{"compound": "U3K2N6", "space_group": "C2/m, #12", "method": "r²SCAN", "electric field gradient (EFG) Vzz at potassium nuclei [×10²¹ V/m²]": -3.72, "EFG asymmetry parameter η at the K site": 0.04, "magnitude of the K quadrupole coupling constant [MHz]": 5.42, "K NQR frequency ν_NQR (highest line) [MHz]": 2.71}
{"compound": "YAsSe", "space_group": "Pnma, #62", "method": "r²SCAN", "electric field gradient (EFG) Vzz at yttrium nuclei [×10²¹ V/m²]": 2.60, "EFG asymmetry parameter η at the Y site": 0.27, "electric field gradient (EFG) Vzz at arsenic nuclei [×10²¹ V/m²]": -31.6, "EFG asymmetry parameter η at the As site": 0.21, "magnitude of the As quadrupole coupling constant [MHz]": 238, "As NQR frequency ν_NQR (highest line) [MHz]": 120}
{"compound": "Zn3Ir2Mg2", "space_group": "C2/m, #12", "method": "r²SCAN", "electric field gradient (EFG) Vzz at magnesium nuclei [×10²¹ V/m²]": -1.98, "EFG asymmetry parameter η at the Mg site": 0.73, "magnitude of the Mg quadrupole coupling constant [MHz]": 9.51, "Mg NQR frequency ν_NQR (highest line) [MHz]": 2.63}
{"compound": "Zn3Ta3N", "space_group": "Fd-3m, #227", "method": "r²SCAN", "electric field gradient (EFG) Vzz at tantalum nuclei [×10²¹ V/m²]": -14.5, "EFG asymmetry parameter η at the Ta site": 0.11, "magnitude of the Ta quadrupole coupling constant [MHz]": 1114, "Ta NQR frequency ν_NQR (highest line) [MHz]": 238, "electric field gradient (EFG) Vzz at nitrogen nuclei [×10²¹ V/m²]": -0.14, "EFG asymmetry parameter η at the N site": 0.00}